Calculated properties

[r²SCAN + spin-orbit coupling] AlK2F5 (P4/mmm), holes in the valence band (remark: The holes are so heavy that they may hop rather than move in bands, which the calculation assumes): maximum PF/τ at 300 K = 9.7 ×10¹⁰ W/(m K² s), maximum PF/τ at 600 K = 9.8 ×10¹⁰ W/(m K² s), maximum PF/τ at 900 K = 8.5 ×10¹⁰ W/(m K² s)
[rev-vdW-DF2] SnHf2S5Te (P3m1): DOS near E_F (about ±0.4 eV) = 0.144 states/eV per atom
[r2SCAN meta-GGA] ordered Rh2As0.5P0.5 (P4/mmm): distance between the nearest rhodium and phosphorus atoms = 2.40 Å, distance between the nearest rhodium and arsenic atoms = 2.45 Å
[r²SCAN+U+rVV10] K2GaTiCl6 (P-1): c-axis hole effective mass = 4.8 m_0
[r2SCAN meta-GGA] Hf5N4 (R-3m): width of the energy range where the principal components of Re ε differ in sign = 0.00 eV, mean imaginary dielectric constant ε₂ due to interband transitions at wavelengths of 800 to 2500 nm = 57
[HSE06 hybrid DFT] ZrPbO3 (Amm2): calculated smallest direct gap = 3.99 eV, calculated fundamental gap including spin–orbit effects = 3.42 eV, calculated minimum direct band gap with spin-orbit coupling = 3.72 eV
[r2SCAN meta-GGA] Pt2PdSi (Cmcm): formation energy per atom = -0.58 eV atom⁻¹
[r2SCAN meta-GGA] Co3Fe (P4/mmm): average linear thermal expansion coefficient at 1000 K = 9.2 ×10⁻⁶ K⁻¹, average linear thermal expansion coefficient at 1300 K = 9.2 ×10⁻⁶ K⁻¹
[r2SCAN meta-GGA] SnFe5 (Cmmm): total spin mag. moment incl. SO coupling = 13.17 μB per formula unit
[r²SCAN+rVV10] vacancy-ordered double perovskite PdRb2Br6: elastic tensor component C11 = 27.4 GPa, elastic tensor component C12 = 14.5 GPa, elastic tensor component C44 = 12.5 GPa
[r²SCAN + spin-orbit coupling] Ga5Yb (I4/mmm) (remark: The undoped crystal's own electrons and holes change the coefficient by 10 μV/K or more up to 10²¹ per cm³ at 300 K, up to 10²¹ at 600 K and up to 10²¹ at 900 K, and the second set's often at heavier doping and lower temperature too. Those values, of which some even have their sign reversed, hang on the overlap, and on giving electrons and holes the same relaxation time. r2SCAN can close a real gap): S_undoped(300 K) = -26 μV K⁻¹, S_undoped(600 K) = -32 μV K⁻¹, S_undoped(900 K) = -30 μV K⁻¹
[r2SCAN meta-GGA] Nb2Ga2Cu3CaO12 (Pn-3): ratio of bulk to shear moduli (K/G) = 2.00, speed of sound (longitudinal) = 7.78 km/s, speed of sound (transverse waves) = 4.26 km/s, average speed of sound = 4.75 km/s, characteristic Debye temperature Θ = 649 K, minimum lattice thermal conductivity = 1.9 W m⁻¹ K⁻¹
[rigid-ion Morse (force field)] Zn2ZrO4 (Pbam): lowest zone-center optical phonon frequency (negative if imaginary) = 61.81 cm^-1
[HSE06 hybrid DFT] MgGeTeO6 (P-31c): cell volume per atom = 10.8 Å³/atom
[r²SCAN+U] MgNiB2O6 (R-3): cell volume per atom = 8.5 Å³/atom
[r2SCAN meta-GGA] Ir2Ni (P-3m1): distance between the nearest nickel and iridium atoms = 2.58 Å